Pt₁₂VSc₃ in P4/mmm, no. 123 by r2SCAN => E above hull 0.0 meV/atom, cohesive energy of the solid 6.28 eV/atom, N(E_F) 0.67 per eV per atom, unrenormalised electronic heat capacity coefficient 25.1 mJ/(mol K²), mass density 16.92 g/cc, ΔH_f (incl. SOC) -0.946 eV/atom
Ru₂MgSi in Cmcm, no. 63 by r2SCAN => E above hull 21 meV/atom, cohesive energy of the solid 5.15 eV/atom, N(E_F) 0.38 per eV per atom, unrenormalised electronic heat capacity coefficient 3.64 mJ/(mol K²), mass density 7.46 g/cc
Sc5HfIn4 in P4/mmm by r2SCAN => E above hull 39 meV/atom, cohesive energy of the solid 4.05 eV/atom, N(E_F) 0.57 per eV per atom, unrenormalised electronic heat capacity coefficient 13.4 mJ/(mol K²), mass density 6.37 g/cc, ΔH_f (incl. SOC) -0.442 eV/atom
GaInBa₂ in Amm2, no. 38 by r2SCAN => E above hull 72 meV/atom, cohesive energy of the solid 2.79 eV/atom, N(E_F) 0.81 per eV per atom, unrenormalised electronic heat capacity coefficient 7.64 mJ/(mol K²), mass density 5.06 g/cc
Sc₂Ba₂O₅ in Ima2, no. 46 by r2SCAN => vibrational entropy at 50 K 18.0 J/(mol K), vibrational entropy at 100 K 62.1 J/(mol K), vibrational entropy at 200 K 149.4 J/(mol K), vibrational entropy at 298 K 217.8 J/(mol K), vibrational entropy at 600 K 360.0 J/(mol K), vibrational entropy at 1000 K 470.7 J/(mol K)
Pt₂La₆Se₃S in C2/m, no. 12 by r2SCAN+rVV10 => E above hull 48 meV/atom, cohesive energy of the solid 5.98 eV/atom, N(E_F) 0.69 per eV per atom, unrenormalised electronic heat capacity coefficient 19.6 mJ/(mol K²), mass density 7.42 g/cc, ΔH_f (incl. SOC) -1.904 eV/atom
La6Mg23Ge in Fm-3m by r2SCAN => E above hull 0.0 meV/atom, cohesive energy of the solid 2.42 eV/atom, N(E_F) 0.65 per eV per atom, unrenormalised electronic heat capacity coefficient 45.6 mJ/(mol K²), mass density 3.08 g/cc
Ni₃Ca₂Si₂ in C2/m, no. 12 by r2SCAN => E above hull 52 meV/atom, cohesive energy of the solid 4.44 eV/atom, N(E_F) 0.49 per eV per atom, unrenormalised electronic heat capacity coefficient 8.05 mJ/(mol K²), mass density 4.39 g/cc
VCo2Al in Fm-3m by PBEsol+DMFT => electronic heat capacity coefficient 37.280 mJ/(mol K²)
Th₄PSe₂S in P2/m, no. 10 by r2SCAN+rVV10 => E above hull 0.0 meV/atom, cohesive energy of the solid 6.54 eV/atom, N(E_F) 0.57 per eV per atom, unrenormalised electronic heat capacity coefficient 10.80 mJ/(mol K²), mass density 9.51 g/cc, ΔH_f (incl. SOC) -1.847 eV/atom
MoAlO₄ in C2/m, no. 12 by r2SCAN, quasi-harmonic to first order, at constant pressure, with the electrons' part, if any => C_p(300 K) from r2SCAN 103.8 J/(mol K)
Hf2TiNi3PdAs4 in Pm by r2SCAN => E above hull 16 meV/atom, cohesive energy of the solid 5.05 eV/atom, N(E_F) 0.13 per eV per atom, unrenormalised electronic heat capacity coefficient 3.4 mJ/(mol K²), mass density 9.43 g/cc, ΔH_f (incl. SOC) -0.784 eV/atom
Nb₂HfMgN₄ in P2/m, no. 10 by r2SCAN => E above hull 100 meV/atom, cohesive energy of the solid 6.43 eV/atom, N(E_F) 0.34 per eV per atom, unrenormalised electronic heat capacity coefficient 6.40 mJ/(mol K²), mass density 8.58 g/cc, ΔH_f (incl. SOC) -1.421 eV/atom
MgCa₂SbAs in Cmc2₁, no. 36 by r2SCAN+rVV10 => isochoric heat capacity C_V at T = 50 K 38.0 J/(mol K), isochoric heat capacity C_V at T = 100 K 81.5 J/(mol K), isochoric heat capacity C_V at T = 200 K 110.0 J/(mol K), isochoric heat capacity C_V at T = 298 K 117.5 J/(mol K), isochoric heat capacity C_V at T = 600 K 123.0 J/(mol K), isochoric heat capacity C_V at T = 1000 K 124.0 J/(mol K)
Pd₂Mg₃Sc in Pmc2₁, no. 26 by r2SCAN => E above hull 28 meV/atom, cohesive energy of the solid 3.45 eV/atom, N(E_F) 0.54 per eV per atom, unrenormalised electronic heat capacity coefficient 7.68 mJ/(mol K²), mass density 4.87 g/cc
V3AgS6 in R-3 by PBEsol+DMFT => electronic heat capacity coefficient 21.79 mJ/(mol K²)
Cu₄PtMg in F4̄3m, no. 216 by r2SCAN => E above hull 96 meV/atom, cohesive energy of the solid 4.04 eV/atom, N(E_F) 0.35 per eV per atom, unrenormalised electronic heat capacity coefficient 4.98 mJ/(mol K²), mass density 10.03 g/cc, ΔH_f (incl. SOC) -0.197 eV/atom
FeGe2 in I4/mcm by PBEsol+DMFT => electronic heat capacity coefficient 30.45 mJ/(mol K²)
La12Fe6Sn in Im-3, double counting: fixed, bands: pbesol, kelvin: 600 by PBEsol+DMFT at 600 K with a fixed double counting => proportion of states on the magnetic ions at the poorer edge of the DMFT band gap, defined as 0 if the gap is absent or set by a broad band 0.00 %, electronic heat capacity coefficient by DMFT 260 mJ/(mol K²)
WYN₃ in Ama2, no. 40 by r2SCAN => vibrational entropy at 50 K 8.5 J/(mol K), vibrational entropy at 100 K 28.5 J/(mol K), vibrational entropy at 200 K 68.5 J/(mol K), vibrational entropy at 298 K 101.5 J/(mol K), vibrational entropy at 600 K 174.0 J/(mol K), vibrational entropy at 1000 K 234.0 J/(mol K)
Ti₈Fe₄GdSr₂NaO₂₄ in Pmm2, no. 25 by a learned potential, harmonic, on a structure that the potential relaxed and DFT didn't => ω_upper/ω_lower of the lowest phonon gap (MLIP, 1 if none) 1, zero-point energy from a machine-learned potential 65.1 meV/atom, harmonic lattice entropy at 298 K from ML force field phonons 764 J/(mol K)
ReFrCl₆ in C2/c, no. 15 by r2SCAN+rVV10 => E above hull 0.0 meV/atom, N(E_F) 0.43 per eV per atom, unrenormalised electronic heat capacity coefficient 8.16 mJ/(mol K²), mass density 4.62 g/cc, ΔH_f (incl. SOC) -1.299 eV/atom
Ta5W5Mo2 in P4/mmm by r2SCAN, harmonic => first phonon band gap edge ratio from r2SCAN (upper/lower, 1 when there is no gap) 1, DFT-r2SCAN zero point energy 30.5 meV/atom, phonon entropy at 298 K calculated with r2SCAN 391 J/(mol K)
CrFeNi3 in C2/m by r2SCAN => E above hull 125 meV/atom, cohesive energy of the solid 4.40 eV/atom, N(E_F) 0.84 per eV per atom, unrenormalised electronic heat capacity coefficient 9.90 mJ/(mol K²), mass density 8.32 g/cc
SnPd₅As in P4/mmm, no. 123 by r2SCAN => E above hull 0.0 meV/atom, cohesive energy of the solid 4.28 eV/atom, N(E_F) 0.50 per eV per atom, unrenormalised electronic heat capacity coefficient 8.33 mJ/(mol K²), mass density 10.6 g/cc, ΔH_f (incl. SOC) -0.475 eV/atom
NiCo₃ in Pmmn, no. 59, (100) surface plane, 4.0 Å film by PBEsol+DMFT => electronic heat capacity coefficient 88.52 mJ/(mol K²)
IrMnBiO₆ in P4₂nm, no. 102 by r2SCAN+U => isochoric heat capacity C_V at T = 50 K 29.7 J/(mol K), isochoric heat capacity C_V at T = 100 K 75.6 J/(mol K), isochoric heat capacity C_V at T = 200 K 143.1 J/(mol K), isochoric heat capacity C_V at T = 298 K 177.3 J/(mol K), isochoric heat capacity C_V at T = 600 K 210.6 J/(mol K), isochoric heat capacity C_V at T = 1000 K 219.6 J/(mol K)
PdCo₃Sc₄ in P4/mmm, no. 123 by r2SCAN => E above hull 15 meV/atom, cohesive energy of the solid 4.75 eV/atom, N(E_F) 0.36 per eV per atom, unrenormalised electronic heat capacity coefficient 6.72 mJ/(mol K²), mass density 5.92 g/cc
Ti3Al5 in Cmmm by r2SCAN => E above hull 38 meV/atom, cohesive energy of the solid 4.43 eV/atom, N(E_F) 0.53 per eV per atom, unrenormalised electronic heat capacity coefficient 10.00 mJ/(mol K²), mass density 3.64 g/cc
Pd₂ScLi in P4/mmm, no. 123 by PBEsol => coefficient of linear expansion at 300 K averaged over the three principal axes 13.83 ×10⁻⁶ K⁻¹, mode-averaged Grüneisen parameter at T = 300 K 1.798, constant-pressure heat capacity (Cp) at 300 K 93.32 J/(mol K), third-law entropy at 298.15 K 124.80 J/(mol K)
AlBa₂LiS₄ in P2₁/m, no. 11 by r2SCAN+rVV10 => vibrational entropy at 50 K 31.2 J/(mol K), vibrational entropy at 100 K 87.2 J/(mol K), vibrational entropy at 200 K 181.6 J/(mol K), vibrational entropy at 298 K 249.6 J/(mol K), vibrational entropy at 600 K 380.8 J/(mol K), vibrational entropy at 1000 K 481.6 J/(mol K)
GaNi₇P₂ in I4/mmm, no. 139 by r2SCAN => E above hull 8 meV/atom, cohesive energy of the solid 4.68 eV/atom, N(E_F) 0.49 per eV per atom, unrenormalised electronic heat capacity coefficient 11.6 mJ/(mol K²), mass density 7.90 g/cc